r2SCAN meta-GGA gives tetragonal rubidium cadmium hydride Rb3CdH5 (space group I4/mcm) ((001) plane strained biaxially by +0.8%) a lowest zone-centre optic mode frequency (negative when imaginary) of 34.82 1/cm, an average ε∞ of 2.891, a mean long-wavelength refractive index of 1.700 and a Δn (ne − no) of 0.023.

DFT (PBEsol) predicts that ZrSnO4 (space group I41/amd) has a lowest zone-centre optic mode frequency (negative when imaginary) of 43.89 1/cm.

r2SCAN meta-GGA predicts that wurtzite MgTe (space group P63mc) (+4.5% shear strain between [11-20] and [0001]) has a lowest zone-centre optic mode frequency (negative when imaginary) of 41.89 1/cm, an average κL at room temperature of 15.32 W/m·K, a phonon thermal conductivity perpendicular to the c-axis at room temperature of 14.72 W/m·K, a lattice contribution to the c-axis thermal conductivity at room temperature of 16.54 W/m·K and a directionally averaged lattice thermal conductivity at room temperature without isotope scattering of 16.22 W/m·K.

PET-MAD-S 1.6 (machine-learned potential) predicts that ZnMoN2 (space group P63mc) (+3% biaxial strain in the (10-10) plane) has a lowest zone-centre optic mode frequency (negative when imaginary) of 64.21 1/cm.

DFT (PBEsol) gives SrZn2Y (space group Fm-3m) a lowest zone-centre optic mode frequency (negative when imaginary) of 88.50 1/cm and a conduction-electron mean free path at room temperature of 4.385 nm.

DFT (PBEsol) predicts that Y3CuSi2Al3 (space group P-62m) has a lowest zone-centre optic mode frequency (negative when imaginary) of 125.2 1/cm, a phonon-limited basal-plane resistivity at room temperature of 31.88 uOhm cm, a phonon-limited resistivity along the c axis at room temperature of 50.99 uOhm cm, an e-ph coupling constant of 0.397 and a conduction-electron mean free path at room temperature of 5.939 nm.

DFT (PBEsol) gives trigonal MgBe5S2Te4 (space group P3m1) a lowest zone-centre optic mode frequency (negative when imaginary) of 28.00 1/cm.

HSE06 hybrid DFT gives YCo4Ga (space group F-43m) a lowest zone-centre optic mode frequency (negative when imaginary) of 109.3 1/cm.

r2SCAN meta-GGA gives trigonal magnesium cadmium sulfide MgCd2S3 (space group P-3m1) a lowest zone-centre optic mode frequency (negative when imaginary) of 77.86 1/cm, an average κL at room temperature of 2.262 W/m·K, a phonon thermal conductivity perpendicular to the c-axis at room temperature of 2.351 W/m·K, a lattice contribution to the c-axis thermal conductivity at room temperature of 2.086 W/m·K and a directionally averaged lattice thermal conductivity at room temperature without isotope scattering of 2.273 W/m·K.

DFT-LDA gives CsScS2 (space group P63/mmc) (-1.5% uniaxial strain along [1-100]) a lowest zone-centre optic mode frequency (negative when imaginary) of 54.59 1/cm.

SevenNet-0 (machine-learned potential) predicts that rhombohedral cesium rubidium gallium fluoride Cs2RbGaF6 (space group R-3) has a lowest zone-centre optic mode frequency (negative when imaginary) of 21.64 1/cm.

r2SCAN meta-GGA predicts that cubic perovskite rubidium magnesium trichloride (+1% equibiaxial strain in (110), other strain components zero) has a lowest zone-centre optic mode frequency (negative when imaginary) of 67.76 1/cm, an average ε∞ of 2.686 and a mean long-wavelength refractive index of 1.639.